Computed values

According to GGA-PBEsol, CaFeCoSiGe in P4mm has a volume of the conventional unit cell of 304.5 Å³ and a number of atoms in the cell of 20. According to r²SCAN, ordered Sn<sub>0.875</sub>Ge<sub>0.125</sub> in Cm has a volume of the conventional unit cell of 538.9 Å³, a number of atoms in the cell of 16 and a volume per atom of 33.68 Å³.